Calculated properties

crystal & symmetry & system & method & remark & result \\
\hline
Sc6GeTe3S2 & C2/m & - & DFT (r2SCAN) & - & ħω_p (intraband, unscreened) 3.31 eV; lowest bare plasma energy over all polarisations 2.11 eV; lowest-energy plasmon 17.57 eV; solar absorptance αs (opaque) 57 %; light transmittance τv of a 10 nm layer 43 %; bandwidth of hyperbolic dispersion 0.47 eV \\
In2AlN3 & P63mc & neutral Al vacancy, 48-atom cell, from the pure elements & PET-OMat-S (machine-learned potential) & - & formation energy E_f 7.37 eV \\
SrAg3Ga & I4mm & - & PET-OMat-S (machine-learned potential) & - & bulk elastic modulus 53 GPa \\
Al7As4Sb3 & R3 & +0.8% strain applied along the [0001] axis & DFT-PBEsol & - & harmonic average of the effective mass of holes over crystal directions 0.213 m_0; strain energy 0.520 meV/atom; stress along the uniaxial loading direction (positive for tension) 0.859 GPa \\
TiCoAg & I4mm & - & DFT (r2SCAN) & doubtful: differences from other cells or methods may come from unequal k-meshes, smearings or other settings & lowest Γ-point phonon frequency excluding acoustic modes (imaginary reported as negative) 142.3 cm^-1 \\
rhombohedral Fe-I boracite (Fe3B7O13I) & - & - & r2SCAN+U & - & mean atoms-in-molecules (AIM) charge on Fe 1.46 e; mean atoms-in-molecules (AIM) charge on B 2.44 e; mean atoms-in-molecules (AIM) charge on O -1.60 e; mean atoms-in-molecules (AIM) charge on I -0.57 e \\
V8Rh & I4/mmm & +2.4% strain applied along the [001] axis & DFT-PBEsol & - & lowest Γ-point phonon frequency excluding acoustic modes (imaginary reported as negative) 144.4 cm^-1 \\
Ac2FeRhO6 & P21/c & - & r2SCAN+U shifted to the HSE06 gap & - & E_onset (direct absorption, α = 1/μm) 2.97 eV; calculated absorption threshold measured from the band-gap energy 0.17 eV; E_onset (direct absorption, α = 10/μm) 3.12 eV; α_dir(589 nm) 0.00 per μm; ideal PCE at 0.5 μm absorber thickness (direct transitions only) 4.8 % \\
KInTe2 & I4/mcm & electrons & HSE06 + SOC & - & maximum power factor per unit relaxation time (PF/τ) for Seebeck magnitudes ≥ 100 μV/K at 300 K 2.5 ×10¹⁰ W/(m K² s); maximum power factor per unit relaxation time (PF/τ) for Seebeck magnitudes ≥ 100 μV/K at 600 K 31 ×10¹⁰ W/(m K² s) \\
VRhSn & F-43m & - & r2SCAN + SOC & - & valence-band spin splitting Δv 130 meV; spin splitting ΔCB 0.00 meV \\
half-Heusler ScPdSb(100) surface & - & top layer ScSb, then Pd, from the bulk band edges & DFT (r2SCAN) & - & valence band maximum below the vacuum level 3.75 eV \\
MgPd2Sb & Fm-3m & dilute Al solute & DFT (r2SCAN) & it replaces Sb & solution energy at the solubility limit 0.27 eV; volume change of the host lattice -8.3 Å³ per solute atom \\